DFT results

C12H10Cl2HgN4O2 [P2/c, No. 13]; r2SCAN+rVV10 shifted to the HSE06 gap; onset of direct absorption at 1 per μm 3.88 eV; calculated onset above band gap 0.00 eV; onset of direct absorption at 10 per μm 3.94 eV; direct absorption at 589 nm 0.00 per μm; efficiency of an ideal solar cell 0.5 μm thick by direct absorption 0.1 %
KUO5P [C2/c, No. 15]; r2SCAN+U shifted to the HSE06 gap; onset of direct absorption at 1 per μm 4.34 eV; calculated onset above band gap 0.80 eV; onset of direct absorption at 10 per μm 6.19 eV; direct absorption at 589 nm 0.00 per μm; efficiency of an ideal solar cell 0.5 μm thick by direct absorption 0.2 %
CrY2O6 [I-42m, No. 121]; r2SCAN shifted to the HSE06 gap; onset of direct absorption at 1 per μm 3.97 eV; calculated onset above band gap 0.28 eV; onset of direct absorption at 10 per μm 4.14 eV; direct absorption at 589 nm 0.00 per μm; efficiency of an ideal solar cell 0.5 μm thick by direct absorption 0.0 %
K2HgN2O6 [C2/m, No. 12]; r2SCAN shifted to the HSE06 gap; onset of direct absorption at 1 per μm 4.34 eV; calculated onset above band gap 0.29 eV; onset of direct absorption at 10 per μm 4.38 eV; direct absorption at 589 nm 0.00 per μm; efficiency of an ideal solar cell 0.5 μm thick by direct absorption 0.0 %
Li2Rb2SeS [P4mm, No. 99]; r2SCAN+rVV10 shifted to the HSE06 gap; onset of direct absorption at 1 per μm 3.72 eV; calculated onset above band gap 0.10 eV; onset of direct absorption at 10 per μm 4.22 eV; direct absorption at 589 nm 0.00 per μm; efficiency of an ideal solar cell 0.5 μm thick by direct absorption 0.5 %
Rb2AgYF6 [P21/c]; r2SCAN shifted to the HSE06 gap; onset of direct absorption at 1 per μm 6.27 eV; calculated onset above band gap 1.19 eV; onset of direct absorption at 10 per μm 8.06 eV; direct absorption at 589 nm 0.00 per μm; efficiency of an ideal solar cell 0.5 μm thick by direct absorption 0.0 %
Tl2CsHCl4 [Fmm2, No. 42]; r2SCAN+rVV10 shifted to the HSE06 gap; onset of direct absorption at 1 per μm 3.34 eV; calculated onset above band gap 0.54 eV; onset of direct absorption at 10 per μm 4.24 eV; direct absorption at 589 nm 0.00 per μm; efficiency of an ideal solar cell 0.5 μm thick by direct absorption 1.7 %
W2Rb3CsS8 [P-3m1, No. 164]; r2SCAN+rVV10 shifted to the HSE06 gap; onset of direct absorption at 1 per μm 2.98 eV; calculated onset above band gap 0.10 eV; onset of direct absorption at 10 per μm 3.12 eV; direct absorption at 589 nm 0.00 per μm; efficiency of an ideal solar cell 0.5 μm thick by direct absorption 4.5 %
Np2AcCs3O9 [P-3m1, No. 164]; r2SCAN shifted to the HSE06 gap; onset of direct absorption at 1 per μm 4.03 eV; calculated onset above band gap 0.57 eV; onset of direct absorption at 10 per μm 4.13 eV; direct absorption at 589 nm 0.00 per μm; efficiency of an ideal solar cell 0.5 μm thick by direct absorption 0.1 %
C16H22Cl6F2N2Sn [P-1, No. 2]; r2SCAN+rVV10 shifted to the HSE06 gap; onset of direct absorption at 1 per μm 3.99 eV; calculated onset above band gap 0.20 eV; onset of direct absorption at 10 per μm 5.23 eV; direct absorption at 589 nm 0.00 per μm; efficiency of an ideal solar cell 0.5 μm thick by direct absorption 0.1 %
NpNdO2I2 [P4mm, No. 99]; r2SCAN+rVV10 shifted to the HSE06 gap (remark: 4f levels left out); onset of direct absorption at 1 per μm 3.31 eV; calculated onset above band gap 0.20 eV; onset of direct absorption at 10 per μm 4.12 eV; direct absorption at 589 nm 0.00 per μm; efficiency of an ideal solar cell 0.5 μm thick by direct absorption 2.0 %
Zn3TeO6 [C2/c, No. 15]; r2SCAN shifted to the HSE06 gap; onset of direct absorption at 1 per μm 3.82 eV; calculated onset above band gap 0.58 eV; onset of direct absorption at 10 per μm 4.48 eV; direct absorption at 589 nm 0.00 per μm; efficiency of an ideal solar cell 0.5 μm thick by direct absorption 0.5 %
K2IrAgH6 [P-3m1]; r2SCAN shifted to the HSE06 gap; onset of direct absorption at 1 per μm 4.15 eV; calculated onset above band gap 0.33 eV; onset of direct absorption at 10 per μm 4.30 eV; direct absorption at 589 nm 0.00 per μm; efficiency of an ideal solar cell 0.5 μm thick by direct absorption 0.1 %
ScTlK2F6 [R-3, No. 148]; r2SCAN shifted to the HSE06 gap; onset of direct absorption at 1 per μm 6.11 eV; calculated onset above band gap 0.02 eV; onset of direct absorption at 10 per μm 6.44 eV; direct absorption at 589 nm 0.00 per μm; efficiency of an ideal solar cell 0.5 μm thick by direct absorption 0.0 %
WAc2N4 [C2/m, No. 12]; r2SCAN shifted to the HSE06 gap; onset of direct absorption at 1 per μm 3.31 eV; calculated onset above band gap 0.67 eV; onset of direct absorption at 10 per μm 3.70 eV; direct absorption at 589 nm 0.00 per μm; efficiency of an ideal solar cell 0.5 μm thick by direct absorption 2.2 %
CaTlCs2Cl5 [P4/mmm, No. 123]; r2SCAN+rVV10 shifted to the HSE06 gap; onset of direct absorption at 1 per μm 4.59 eV; calculated onset above band gap 0.01 eV; onset of direct absorption at 10 per μm 5.09 eV; direct absorption at 589 nm 0.00 per μm; efficiency of an ideal solar cell 0.5 μm thick by direct absorption 0.0 %
MgCaCl4 [P2/m, No. 10]; r2SCAN+rVV10 shifted to the HSE06 gap; onset of direct absorption at 1 per μm 6.66 eV; calculated onset above band gap 0.30 eV; onset of direct absorption at 10 per μm 7.36 eV; direct absorption at 589 nm 0.00 per μm; efficiency of an ideal solar cell 0.5 μm thick by direct absorption 0.0 %
MgMnSc2O6 [R-3]; r2SCAN+U shifted to the HSE06 gap; onset of direct absorption at 1 per μm 4.38 eV; calculated onset above band gap 0.39 eV; onset of direct absorption at 10 per μm 4.55 eV; direct absorption at 589 nm 0.00 per μm; efficiency of an ideal solar cell 0.5 μm thick by direct absorption 0.0 %
Rb2PbSe2O6 [R-3m, No. 166]; r2SCAN shifted to the HSE06 gap+SOC; onset of direct absorption at 1 per μm 4.45 eV; calculated onset above band gap 0.45 eV; onset of direct absorption at 10 per μm 4.54 eV; direct absorption at 589 nm 0.00 per μm; efficiency of an ideal solar cell 0.5 μm thick by direct absorption 0.0 %
Sr4SCl6 [P42/nmc, No. 137]; r2SCAN+rVV10 shifted to the HSE06 gap; onset of direct absorption at 1 per μm 5.29 eV; calculated onset above band gap 0.08 eV; onset of direct absorption at 10 per μm 5.82 eV; direct absorption at 589 nm 0.00 per μm; efficiency of an ideal solar cell 0.5 μm thick by direct absorption 0.0 %
Ca2PbCdCl8 [P2/m]; r2SCAN shifted to the HSE06 gap+SOC; onset of direct absorption at 1 per μm 4.53 eV; calculated onset above band gap 0.14 eV; onset of direct absorption at 10 per μm 4.56 eV; direct absorption at 589 nm 0.00 per μm; efficiency of an ideal solar cell 0.5 μm thick by direct absorption 0.0 %
Na3V(BO3)(PO4) [P21/m]; r2SCAN+U shifted to the HSE06 gap; onset of direct absorption at 1 per μm 3.41 eV; calculated onset above band gap 0.17 eV; onset of direct absorption at 10 per μm 5.28 eV; direct absorption at 589 nm 0.00 per μm; efficiency of an ideal solar cell 0.5 μm thick by direct absorption 0.9 %
ReCa2LiN4 [P21/m, No. 11]; r2SCAN shifted to the HSE06 gap; onset of direct absorption at 1 per μm 3.52 eV; calculated onset above band gap 0.79 eV; onset of direct absorption at 10 per μm 3.82 eV; direct absorption at 589 nm 0.00 per μm; efficiency of an ideal solar cell 0.5 μm thick by direct absorption 1.4 %
BaSrCN2I2 [Cm, No. 8]; r2SCAN+rVV10 shifted to the HSE06 gap; onset of direct absorption at 1 per μm 5.01 eV; calculated onset above band gap 0.30 eV; onset of direct absorption at 10 per μm 5.30 eV; direct absorption at 589 nm 0.00 per μm; efficiency of an ideal solar cell 0.5 μm thick by direct absorption 0.0 %